Simulation summary

At the EAM (force field) level, orthorhombic CoAg7 in #69 shows a cell volume V of 523.8 Å³ and a number of atoms in the cell of 32.

According to LDA, Zn2Sn2AsBiSb2 in C2 has a unit cell volume of 470.5 Å³, a number of formula units Z of 2 and a volume per atom of 29.41 Å³.

At the r2SCAN+rVV10 level, cubic IrPdIn2 in #225 shows a unit cell volume of 270.6 Å³ and a number of atoms in the cell of 16.

According to HSE06, TlInP2S6 in P21 has a volume of the conventional unit cell (20 atoms) of 542.6 Å³.

At the PBEsol level, rhombohedral NaCl3 (sodium trichloride) in #166 shows a conventional cell volume (hexagonal axes, 12 atoms) of 350.3 Å³.

At the PET-OMAD-S (machine-learned potential) level, hexagonal HfTiN2 in #187 shows a volume of the conventional unit cell (4 atoms) of 41.37 Å³.

At the HSE06 level, Zr4W in I4/m shows a cell volume of 217.7 Å³ and a number of atoms in the cell of 10.

At the PET-OMat-S (machine-learned potential) level, triclinic Cu2ZnSnSe2Te2 in #1 shows a cell volume of 212.3 Å³ and a number of formula units Z of 1.

At the PBEsol+D3(BJ) level, trigonal GaAl2Sb3 in #156 shows a cell volume V of 168.2 Å³ and a number of formula units Z of 1.

At the TPSS level, tetragonal TiCoAl2 in #123 shows a volume of the unit cell of 54.40 Å³ and a number of atoms in the cell of 4.

According to r2SCAN, Ir3Au in R-3m has a unit-cell volume (hexagonal axes) of 179.6 Å³ and a number of formula units Z of 3.

According to r2SCAN, rhombohedral Sr2NF (strontium nitride fluoride) in #160 has a unit cell volume (hexagonal axes, 12 atoms) of 228.5 Å³.

According to PBEsol, Mg4ZnGa in P4/mmm has a unit-cell volume (6 atoms) of 117.2 Å³.

According to r2SCAN, trigonal Na6Hg3F14 in #143 has a unit-cell volume of 347.1 Å³, a number of atoms in the cell of 23 and a volume per atom of 15.09 Å³.

At the PBE+D3(BJ) level, tetragonal CdHgSe2 in #115 shows a unit cell volume of 117.3 Å³ and a number of formula units Z of 1.

At the PBEsol level, monoclinic B6N3As2Sb in #8 shows a cell volume V of 241.1 Å³ and a number of atoms in the cell of 24.